* BaZn2Sb2 (I4/mmm): r2SCAN+rVV10 conventional cell volume 271.6 Å³, number of formula units Z 2
* La2NiCoO6 (P21/c): r²SCAN unit cell volume (Z = 2) 223.8 Å³
* W2Mo2S7Se (Cm): PBE+D3(BJ) cell volume V 423.5 Å³, number of atoms in the cell 24
* AgAlSiTeSe3 (P1): HSE06 cell volume V (Z = 1) 185.4 Å³
* Zr3MoAl8 (R3m): r²SCAN conventional cell volume (hexagonal axes) 605.2 Å³, number of atoms in the cell 36
* K2CoCl4 (P21/c): r2SCAN+U+rVV10 unit cell volume 765.2 Å³, number of formula units Z 4, volume per atom 27.33 Å³
* Mo5GaGe2 (I4/mcm): r²SCAN unit cell volume 481.0 Å³, number of atoms in the cell 32, volume per atom 15.03 Å³
* BAl3Sb4 (Pmm2): optB88-vdW unit cell volume (8 atoms) 219.0 Å³
* AgBiSBr2 (Cmcm): GGA-PBEsol cell volume V (Z = 4) 502.6 Å³, volume per atom 25.13 Å³
* Pb5SSe3Te (I4mm): WC conventional cell volume 590.9 Å³, number of formula units Z 2
* Mn4Ni8Ga3Ge (R-3m): r²SCAN volume of the unit cell (hexagonal axes) 576.5 Å³, number of formula units Z 3, volume per atom 12.01 Å³
* V3RuN (Pm-3m): HSE06 unit cell volume (Z = 1) 57.65 Å³
* AlB2N3 (Imm2): GGA-PBEsol unit-cell volume (12 atoms) 87.00 Å³
* RbLuSe2 (R-3m): GGA-PBEsol cell volume (hexagonal axes, 12 atoms) 342.6 Å³
* RhHfO2(BO3) (Pc): r²SCAN unit cell volume 311.7 Å³, number of formula units Z 4
* FeB (Pnma): MACE-MPA-0 (machine-learned potential) unit-cell volume 62.46 Å³, number of formula units Z 4, volume per atom 7.807 Å³
* CdHgZn2Se3Te (P1): Stillinger-Weber (force field) volume of the conventional unit cell 213.3 Å³, number of formula units Z 1
* HfZrTiN3 (C2/m): PET-OMat-S (machine-learned potential) volume of the unit cell 268.7 Å³, number of formula units Z 4, volume per atom 11.20 Å³
* ThNbSe2Br6 (C2/m): r2SCAN+rVV10 unit cell volume 1161 Å³, number of formula units Z 4
* InAs3O9 (P21/c): r²SCAN cell volume V (52 atoms) 853.3 Å³
* Mg3RuO6 (R3): r²SCAN volume of the unit cell (hexagonal axes) 309.9 Å³, number of formula units Z 3
* CrSbS3 (P21/m): r2SCAN+rVV10 unit cell volume (10 atoms) 212.4 Å³, volume per atom 21.24 Å³
* Au3Ag2 (I4/mmm): r²SCAN unit cell volume 174.0 Å³, number of formula units Z 2, volume per atom 17.40 Å³
* Pd6CuAl (P4/mmm): r²SCAN cell volume V 114.8 Å³, number of formula units Z 1